Simulation summary

Compound & Symmetry & Method & Unit-cell volume [Å³] & Number of formula units Z \\
\hline
TaIrSn & F-43m & r²SCAN & 237.6 & 4 \\